DFT results

Calculations on the InSc$_4$N$_3$(10$\bar{1}$0) surface (P6$_3$/mmc, hexagonal) with r2SCAN meta-GGA yield a non-dissociative H$_2$ adsorption energy with the r2SCAN functional of -0.21 eV.